Rb2HOCl (P21/m)
functional: DFT (r2SCAN)
conventional cell volume: 241.4 Å³
number of formula units Z: 2

Hf3InN (Pm-3m)
functional: PET-OMat-S (machine-learned potential)
conventional cell volume: 88.97 Å³
number of atoms in the cell: 5
volume per atom: 17.79 Å³